Calculated properties

Cs$_{2}$MnAuBr$_{6}$ in I4/mmm; r2SCAN+U+rVV10; formation energy from the elements: -1.27 eV/atom
SrAu3Ge in P4/nmm; DFT (r2SCAN); temperature coefficient of resistivity at room temperature: 0.34 % per K; electrical resistivity at 77 K: 14 μΩ·cm; ρ$_{wire}$ (8 nm, 300 K, best of three axes): 55 μΩ·cm; current-weighted MFP at room temperature: 2.6 nm; transport relaxation time τ$_{tr}$ (Drude model, 300 K): 3.0 fs; electron thermal conductivity k$_{e}$ at room temperature (WF law): 13 W/mK
MnPd$_{2}$Ga in Fm$\bar{3}$m; HSEsol; lowest optical-branch frequency at the BZ center (negative for an imaginary mode): 121.7 cm⁻¹
CaAg5In in Pnma, (010) surface; DFT (r2SCAN); E$_{vac}$ − E$_{F}$: 3.81 eV
KSn$_{2}$I$_{4}$Cl in Cmcm; DFT (r2SCAN); formation energy from the elements: -0.90 eV/atom
PdCuZn3 in Pnma; DFT (r2SCAN); unsigned quadrupole coupling constant (QCC) of Cu: 10.5 MHz; highest NQR transition frequency for Cu: 5.28 MHz
Dy$_{2}$B$_{4}$C in Immm; DFT (r2SCAN); mean Bader effective charge Q$_{B}$ of Dy: 1.63 e; mean Bader effective charge Q$_{B}$ of B: -0.19 e; mean Bader effective charge Q$_{B}$ of C: -2.51 e
MgFeTiO$_{4}$ in P4$_{1}$; r2SCAN+U; atomic volume: 10.8 Å³ per atom
XeF$_{4}$ (10$\bar{2}$) (P2$_{1}$/c) on a CuGaSe$_{2}$ (110) (I$\bar{4}$2d) substrate; r2SCAN+rVV10; interfacial work of separation: 1.15 J/m²; shortest nearest-neighbor distance across the interface: 1.77 Å; potential step due to the interface dipole: 2.39 eV
Ta$_{2}$NbPd$_{8}$ in C2/m; DFT (r2SCAN); DOS at the Fermi level (SOC included): 0.57 per eV per atom
CuAlCl$_{4}$ in P$\bar{4}$2c, magnesium on the aluminum site, in the growth that favours it most; r2SCAN with HSE06 band edges (remark: further charges may be stable); defect formation energy at the valence band maximum (q = 0): 0.95 eV; defect formation energy at the valence band maximum (q = -1): 2.39 eV
BaCu$_{2}$SiSe$_{4}$ in P3$_{2}$21; DFT (r2SCAN); bulk elastic modulus: 54 GPa